ZrTaTe₆ (P-1, #2)
functional: r2SCAN
E_f: -0.55 eV atom⁻¹